Simulation summary

We ran r2SCAN on AgCuCdSiS4 [I-4] and found that its electron mass m* in the basal (ab) plane is 0.21 m_0 and its electron effective mass along c is 0.27 m_0.
When a strontium antisite on the indium site in calcium ferrite-type In2SrO4 (4c site (0.07, 0.25, 0.39)) is calculated with HSE06, the (-1/0) CTL above the VBM is 0.76 eV and the (-1/0) CTL below the CBM is 2.72 eV.
We ran HSE06+SOC on the InPSb (12.5% Sb)/AlPSb (68.75% Sb) heterojunction, (001) orientation, at the in-plane lattice constant of InP and found that its CBO (AlP0.3125Sb0.6875 − InP0.875Sb0.125) is 0.660 eV, its VBO (InP0.875Sb0.125 − AlP0.3125Sb0.6875) is -0.236 eV, its calculated Eg(InP0.875Sb0.125) is 0.925 eV and its calculated Eg(AlP0.3125Sb0.6875) is 1.349 eV.
When monoclinic AuPt5 [C2/m] is calculated with r2SCAN, the unscreened Drude plasma energy is 6.30 eV, the unscreened plasma energy (minimum over polarisation directions) is 5.35 eV, the LSPR quality factor −ε′/ε″ (λ = 633 nm) is 1.0, the solar absorptance αs (opaque) is 21 %, the visible light transmittance of a 10 nm film is 20 % and the hyperbolic bandwidth is 0.00 eV.
When orthorhombic IrNiB [Fdd2] is calculated with r2SCAN, the saturation magnetic polarisation Js is 0.12 T and the P(EF) is -30 %.
When β-PtO2 (-4.5% uniaxial deformation along [001]) is calculated with PET-OMAD-S+D3(BJ) (machine-learned potential), the minimum optical phonon frequency ω_min at the Γ point (imaginary modes negative) is 179.0 1/cm.
We ran r2SCAN+rVV10 on Cmcm CaPtO3(010) on P-3m1 SnS2(0001) and found that its work per unit area to separate the interface into two free surfaces is 0.950 J m⁻², its shortest interatomic distance across the interface is 2.92 angstrom and its interface dipole potential is -3.74 eV.
When CaNiRhGe2 [I-4m2] is calculated with r2SCAN, the Ge 4p orbital occupancy per atom is 3.2 and the centre of gravity of the occupied Ge 4p states with respect to the Fermi energy is -3.56 eV.
We ran HSEsol on tetragonal Ta5Si3 and found that its formation energy from the elements is -0.8 eV/atom. In the lab, it shows a formation enthalpy of -335 kJ/mol (298 K).
When monoclinic Sr3B2S6 [C2/c] is calculated with r2SCAN, the vibrational free energy F_vib at T = 50 K is 50 meV/atom, the vibrational free energy F_vib at T = 100 K is 47 meV/atom, the vibrational free energy F_vib at T = 200 K is 31 meV/atom, the vibrational free energy F_vib at T = 298 K is 6 meV/atom, the vibrational free energy F_vib at T = 600 K is -111 meV/atom and the vibrational free energy F_vib at T = 1000 K is -322 meV/atom.
When cubic AlRhMnNb [F-43m] is calculated with r2SCAN, the Poisson's ratio (Hill) is 0.272, the polycrystalline longitudinal sound velocity is 6.806 km s⁻¹, the polycrystalline transverse sound velocity is 3.810 km s⁻¹ and the θD from the mean sound velocity is 524.5 K.
When electrons in monoclinic Ta3O6N [Cm] is calculated with r2SCAN+SOC, the highest power factor normalised by the relaxation time at 300 K is 5.3 ×10¹⁰ W/(m K² s), the highest power factor normalised by the relaxation time at 600 K is 10 ×10¹⁰ W/(m K² s) and the highest power factor normalised by the relaxation time at 900 K is 13 ×10¹⁰ W/(m K² s).